When orthorhombic Ta3W2Mo in Cmmm, orthorhombic is calculated with EAM (force field), the arithmetic mean of the Voigt and Reuss shear moduli is 99.04 GPa, the Hill-averaged Young's modulus is 260.0 GPa, the frequency of the highest optical mode at Γ in the computed cell is 222.2 cm^-1, the ΔH_mix relative to W5Mo (Cmmm) and Ta5Mo (Cmmm) is -10.43 meV atom⁻¹, the Poisson's ratio from the Hill-averaged bulk and shear moduli is 0.313 and the longitudinal acoustic velocity (polycrystalline average) is 4.681 km s⁻¹.
When Sr2AlWO6 in I4/mmm is calculated with r²SCAN+U, the strontium electric field gradient (Vzz) is -1.89 ×10²¹ V/m², the ηQ(Sr) is 0.00, the absolute value of the nuclear quadrupole coupling constant of strontium is 13.9 MHz, the highest ν_NQR(Sr) is 2.32 MHz, the aluminum electric field gradient (Vzz) is 0.48 ×10²¹ V/m² and the ηQ(Al) is 0.00.
When tetragonal SrMgAuGe2 in I-4m2, tetragonal is calculated with r²SCAN, the imaginary part of the dielectric constant due to interband transitions at 0.5 eV is 9.3, the imaginary part of the dielectric constant due to interband transitions at 0.75 eV is 10, the imaginary part of the dielectric constant due to interband transitions at 1 eV is 11, the imaginary part of the dielectric constant due to interband transitions at 1.25 eV is 13, the imaginary part of the dielectric constant due to interband transitions at 1.5 eV is 16 and the imaginary part of the dielectric constant due to interband transitions at 2 eV is 14.
When tetragonal Ca2RuPtN in P4/mmm, tetragonal is calculated with r²SCAN, the minimum Ru–N interatomic distance is 1.88 Å, the minimum Ca–N interatomic distance is 2.44 Å and the minimum Ca–Pt interatomic distance is 3.08 Å.
We ran r²SCAN on tetragonal ordered Ta0.5Nb2.5Pt in P-4m2, tetragonal and found that its bulk modulus B is 220 GPa.
We ran r²SCAN+U+rVV10 on monoclinic Mn5SnCl12 in C2/m, monoclinic and found that its E_above_hull is 27 meV atom⁻¹, its crystal density is 3.16 g cm⁻³ and its formation enthalpy with spin-orbit coupling is -1.524 eV per atom.
When NaGdW2O8 in I-4 is calculated with r²SCAN, the rate of change of the band gap with pressure is 5.2 meV/GPa, the theoretical slope of Eg versus the natural logarithm of volume is -0.43 eV, the theoretical rate of change of the minimum vertical gap with the natural logarithm of volume is -0.32 eV, the d ln M/d ln V is 0.01 and the bulk modulus under hydrostatic loading is 82.4 GPa.
We ran r²SCAN on triclinic KAlSn2F8 in P-1, triclinic and found that its V/N is 16.4 Å³ per atom.
We ran r²SCAN on orthorhombic Mg3V2O8 in Cmce, orthorhombic (remark: without LO-TO splitting) and found that its maximum zone-center phonon frequency (no LO-TO splitting) is 926 cm^-1.
When monoclinic Ba2PtZn2 in C2/m, monoclinic is calculated with r²SCAN, the 46 component of the elastic stiffness tensor in Voigt notation is 1.9 GPa.
We ran HSE on the Pt(Si)-Si(i) associate in Si (remark: Pt_Si–Si_i(0) has rearranged away from the named sites) and found that its pair binding energy (Fermi level in the middle of the gap, positive = bound) is 3.65 eV, its pair binding energy (Fermi level at the conduction band minimum, positive = bound) is 3.47 eV and its pair binding energy (neutral pair from neutral constituents, positive = bound) is 3.81 eV.
When orthorhombic NpIBr3 in Pmma, orthorhombic is calculated with r²SCAN+rVV10 shifted to the HSE06 gap, the refractive index in the long-wavelength limit is 2.11, the ε∞ is 4.46, the refractive index at 589 nm is 2.40, the Δn(λ → ∞) is 0.394, the birefringence (λ = 589 nm) is 0.723 and the direct-transition absorption onset at α = 1 × 10⁴ cm⁻¹ is 2.13 eV.
We ran r²SCAN+rVV10 with HSE06 band edges on Sn on In's site in InAsSe3 in Cmc21 (in the growth that favours it most) (remark: further charges may be stable) and found that its formation energy at the VBM for charge state +1 is -0.37 eV, its formation energy at the VBM for charge state 0 is 0.55 eV and its formation energy at the VBM for charge state -1 is 1.34 eV.
When K3USe4 in P2/c is calculated with r²SCAN+rVV10, the formation energy is -1.50 eV per atom.
When Hf6CoAl2 in P-62m is calculated with r²SCAN (remark: metallic, and in good metals electrons carry most of the heat), the B/G is 1.77, the longitudinal elastic wave velocity (vl) is 4.39 km s⁻¹, the shear wave velocity is 2.49 km s⁻¹, the average sound velocity is 2.77 km s⁻¹, the θ_Debye is 307 K and the κL,min is 0.72 W/m·K.
When monoclinic In2Te3 in Cc, monoclinic is calculated with HSE06 + spin-orbit coupling, the 600 K thermoelectric power (TEP) without doping is -501 μV K⁻¹ and the 900 K thermoelectric power (TEP) without doping is -334 μV K⁻¹.
We ran r²SCAN on tetragonal Rh2CuIn in P4/mmm, tetragonal and found that its bare intraband plasma frequency ħω_p is 5.33 eV, its lowest bare plasma energy over all polarisations is 4.74 eV, its −ε1/ε2 at 633 nm is 0.09, its solar absorptivity of the opaque material is 39 %, its visible light transmittance of a 10 nm film is 24 % and its hyperbolic bandwidth is 0.00 eV.
When tetragonal MgAu2Zn4 in P4_2/mnm, tetragonal is calculated with r²SCAN, the optical dielectric constant (real part, 633 nm) is -9.4 and the imaginary part of the dielectric constant at a wavelength of 633 nm is 19.
We ran r²SCAN with HSE06 band edges on Zr3In on AlN(10-10) (remark: this method failed its lab check) and found that its electron injection barrier is 2.20 eV and its hole injection barrier is 3.41 eV.
When triclinic KHSeO3 in P-1, triclinic is calculated with HSEsol, the theoretical bandgap is 5.67 eV.
We ran r²SCAN on rhombohedral MgAg4Al2 in R-3m, rhombohedral and found that its Ag 4d projected DOS at the Fermi level (states/eV per Ag atom) is 0.051 and its Al 3p projected DOS at the Fermi level (states/eV per Al atom) is 0.49.
When tetragonal YC2 in I4/mmm is calculated with r²SCAN, the formation energy is -0.35 eV per atom. When it is measured, the formation enthalpy is -26 kcal/mol (298.15 K).
We ran HSE06 + spin-orbit coupling on conduction-band electrons in cubic Sr2AuSb in Fm-3m, cubic and found that its thermopower at 300 K for a doping level of 1e+18 cm⁻³ is -459 μV K⁻¹, its thermopower at 300 K for a doping level of 1e+19 cm⁻³ is -275 μV K⁻¹, its thermopower at 300 K for a doping level of 1e+20 cm⁻³ is -153 μV K⁻¹ and its thermopower at 300 K for a doping level of 1e+21 cm⁻³ is -70 μV K⁻¹.
We ran r²SCAN+rVV10 on Cs4Th3PuS8 in R-3m and found that its modulus of the Pu atomic spin moment with SO coupling is 4.87 μB.